DFT results

1. CrSeBr (P3m1), sheet, 3 layers: DFT (LDA) (remark: doubtful) surface EA 4.36 eV
2. FeTaScGe₂ (C2/m): AM05 (remark: doubtful: it includes the strain energy of another functional's geometry) ΔE_f -0.51 eV/atom
3. delta-Y₂S₃: DFT-PBEsol calculated energy gap 1.33 eV [observed: band gap 2.58 eV (monoclinic)]
4. β-VO₅S (Pnma): r2SCAN+U bulk-to-shear modulus ratio 1.41, longitudinal speed of sound 6.11 km s⁻¹, transverse speed of sound 3.69 km s⁻¹, average elastic wave velocity v_m 4.08 km s⁻¹, Debye characteristic temperature 534 K, minimum phonon thermal conductivity 1.5 W/m·K
5. Sn₃CaSe₄ (Pm-3m): HISS (remark: doubtful) mixing enthalpy with respect to Fm-3m SnSe and Fm-3m CaSe -0.377 meV/atom
6. Na₃NpO₄(OH)₂·6H₂O (C2/c): r2SCAN+rVV10 shear modulus μ 16.0 GPa, Young's modulus of elasticity 41.9 GPa, Poisson's ratio ν 0.31, ρ 3.12 g/cm3, bulk modulus of elasticity 35.9 GPa, universal anisotropy index A^U 0.28
7. Pb₂Sn₃Si₃ (Amm2), pressurized to 3 GPa: DFT (LDA) (remark: without LO-TO splitting) highest phonon wavenumber at q = 0 (without LO–TO splitting) 428 1/cm
8. zinc blende GaN (F-43m), +1.5% shear, axes [110] and [001]: DFT-PBEsol lowest zone-centre optic mode frequency (negative when imaginary) 530.0 1/cm, average high-frequency dielectric constant 5.947, zero-frequency electronic refractive index (directional average) 2.439 [observed: unstrained GaN (zinc blende, F-43m): electronic permittivity 5.35 (single crystal, 300 K); unstrained GaN (zincblende, F-43m): refractive index 2.5 (at 413 nm)]
9. CrFeTe₅ (P2₁/c): r2SCAN+rVV10 ΔE_f -0.17 eV/atom
10. NiZrSi (Imm2), (100)-oriented surface, film thickness 9.8 Å: PET-OMat-S (machine-learned potential) surface energy per unit area 2.19 J m⁻²
11. MgO(100) grown on cubic CdS(100): r2SCAN+rVV10 with HSE06 band edges hole barrier from MgO into CdS -0.71 eV, electron barrier from CdS into MgO 3.87 eV
12. MnO₅S (P-1): r2SCAN+U density of states effective mass for electrons 4.3 mₑ, 300 K effective density of conduction-band states N_C 2.2e+20 cm^-3, CB1–CB2 separation within the CBM spin channel 0.60 eV, m_h* 1.2 mₑ, hole DOS effective mass 6.9 mₑ, valence band effective density of states N_v at room temperature 4.6e+20 cm^-3
13. rock salt KI: BEEF-vdW lattice parameter a 7.243 Å [observed: a = 7.066 Å (fcc, 298 K)]
14. TlHgSc₂ (Fm-3m): DFT-r2SCAN total DOS at the Fermi energy calculated with SOC 0.64 per eV per atom
15. BiMgBaI (R-3m): r2SCAN+rVV10 shifted to the HSE06 gap calculated excess of the optical onset over the energy gap 0.23 eV, direct absorption edge (α = 10 μm⁻¹) 2.45 eV, α at 589 nm (direct transitions only) 3.4 per μm, ideal PCE at 0.5 μm absorber thickness (direct transitions only) 20.4 %
16. GaPd₈Mg₂ (C2/m): DFT-r2SCAN average Bader volume of Mg 5.4 Å³, average Bader volume of Pd 17.9 Å³, average Bader volume of Ga 12.0 Å³